Simulation summary

niobium monoboride [Pnma, no. 62] by PBEsol => unit cell volume 89.92 Å³, number of formula units Z 4
α-CF4 [C2/c] by PET-OMAD-S+D3(BJ) (machine-learned potential) => unit cell volume 296.8 Å³, number of formula units Z 4, volume per atom 14.84 Å³
Y5Sc4Rh4 [I4/m] by PET-MAD-S 1.6 (machine-learned potential) => unit cell volume (Z = 2) 589.9 Å³
Li₅OBr₃ [Immm, no. 71] by PBEsol => unit cell volume (18 atoms) 290.0 Å³
Ga₃AlO₆ [R3̄, no. 148] by r²SCAN => unit cell volume (hexagonal axes) 576.6 Å³, number of formula units Z 6
La₂CoCuGe₄ [Amm2, no. 38] by r²SCAN => unit cell volume 315.2 Å³, number of atoms in the cell 16
CsTlSe [P4/nmm, no. 129] by sX-LDA => unit cell volume (Z = 2) 217.7 Å³, volume per atom 36.29 Å³
Y₂ScAlN₄ [C2/m, no. 12] by PET-MAD-S 1.6+D3(BJ) (machine-learned potential) => unit cell volume 193.8 Å³, number of formula units Z 2
BaCaMn₂O₆ [Fm3̄m, no. 225] by PBE (remark: not the ground state) => unit cell volume 464.4 Å³, number of atoms in the cell 40
Ca₂As₅P [Cm, no. 8] by r²SCAN => unit cell volume 367.1 Å³, number of formula units Z 2, volume per atom 22.94 Å³
Sn₂SSe₂Te [P3m1, no. 156] by LDA (remark: doubtful: it relaxed to a cell whose proportions differ from the given one's by over 8%) => unit cell volume 148.9 Å³, number of formula units Z 1
ZrNi₅ [Cmmm, no. 65] by AM05 => unit cell volume (Z = 2) 142.2 Å³
Mg6PdGa2 [P-62m] by PBEsol => unit cell volume 170.5 Å³, number of atoms in the cell 9
NbFeSb [F-43m] by MACE-MPA-0 (machine-learned potential) => unit cell volume 204.7 Å³, number of formula units Z 4
ordered MgS₀.₂₅Se₀.₇₅ [Pmmm, no. 47] by SevenNet-0 (machine-learned potential) => unit cell volume 161.6 Å³, number of atoms in the cell 8
GeSiO4 [Pmma] by r²SCAN => unit cell volume 224.9 Å³, number of atoms in the cell 12, volume per atom 18.74 Å³
YPdAu₄ [R3m, no. 160] by r²SCAN => unit cell volume (hexagonal axes) 341.0 Å³, number of atoms in the cell 18, volume per atom 18.95 Å³
Tl3PuF7 [Cm] by r²SCAN+U => unit cell volume (Z = 2) 444.0 Å³, volume per atom 20.18 Å³
In₂BNP₂ [Cm, no. 8] by r²SCAN+SOC => unit cell volume 205.1 Å³, number of formula units Z 2
chalcopyrite copper gallium telluride [I4̄2d, no. 122] by PET-OMat-S+D3(BJ) (machine-learned potential) => unit cell volume (16 atoms) 431.0 Å³
Zr₃NbO₈ [R3̄m, no. 166] by PBEsol => unit cell volume (hexagonal axes, 36 atoms) 383.6 Å³
SbBr3 [Pnma] by r²SCAN+D3 => unit cell volume (16 atoms) 544.0 Å³
Li₄TeI₂ [P4̄2m, no. 111] by PBE => unit cell volume 278.9 Å³, number of atoms in the cell 7, volume per atom 39.85 Å³
Ag4CuI5 [C2/m] by r²SCAN+rVV10 => unit cell volume (40 atoms) 1233 Å³